| Crystal | Space group | Functional | Remark | Result |
|---|---|---|---|---|
| rhombohedral YAc2GaO6 | R-3 | HSE | - | net magnetic moment 0.00 μB per formula unit |
| tetragonal YCoSb2 | P4/nmm | HSEsol | other calculations of this phase find no net moment | net moment 1.77 μB per formula unit |
| La4ZrSb5 | I4/m | r²SCAN | - | net magnetic moment 0.00 μB per formula unit |
| LaCoGe3 | I4mm | GGA-PBE | - | net magnetic moment per formula unit 0.00 μB |
| CaMnTc2O6 | Pc | HSE | - | total magnetic moment 0.00 μB per formula unit |
| Na2CrGeO5 | P21212 | r²SCAN | another spin order may be lower | total spin moment 2.00 μB per formula unit |
| monoclinic Rb2MnSeS2 | C2/m | r²SCAN+rVV10 | - | magnetic moment 0.00 μB/formula unit |
| monoclinic TiSnWO7 | C2 | r²SCAN+rVV10 | - | total magnetic moment 0.00 μB/formula unit |